Simulation summary

Crystal & Method & Remark & Result \\
\hline
palladium(111)/yttrium phosphate (100) & r²SCAN+rVV10 with HSE06 band edges & - & n-type SBH 4.27 eV \\
F-terminated diamond(111) with a zirconium carbide overlayer & r²SCAN with HSE06 band edges & this method failed its lab check & n-type SBH 1.87 eV; p-type SBH 3.42 eV \\
Zr$_{3}$Al$_{3}$C$_{5}$(0001) (P6$_{3}$/mmc)/lithium iodide (100) (Fm$\bar{3}$m) & r²SCAN+rVV10 with HSE06 band edges & this method failed a lab check: a barrier's change between two metals on one substrate & n-type SBH 1.46 eV; p-type SBH 3.50 eV \\
1L antimonene/tungsten(110) & r²SCAN+rVV10 with HSE06 band edges & this method failed a lab check: a barrier's change between two contacts, against spectra & n-type SBH 0.879 eV; p-type SBH 0.59 eV \\
germanium(100) with an YGa overlayer & r²SCAN with HSE06 band edges & this method failed its lab check & n-type SBH 0.41 eV; p-type SBH 0.25 eV \\
tantalum diantimonide (20$\bar{1}$) (C2/m)/boron nitride (0001) (P6$_{3}$/mmc) & r²SCAN+rVV10 with HSE06 band edges & this method failed a lab check: a barrier's change between two metals on one substrate & n-type SBH 3.54 eV; p-type SBH 1.98 eV \\
zirconium dihydride (101) (I4/mmm)/potassium magnesium fluoride (100) (Pm$\bar{3}$m) & r²SCAN+rVV10 with HSE06 band edges & this method failed a lab check: a barrier's change between two metals on one substrate & n-type SBH 3.18 eV; p-type SBH 6.62 eV \\
rhodium silicide (110) (P2$_{1}$3)/yttrium platinum antimonide (110) (F$\bar{4}$3m) & r²SCAN+rVV10 with HSE06 band edges & this method failed a lab check: a barrier's change between two metals on one substrate & n-type SBH 0.535 eV; p-type SBH 0.108 eV \\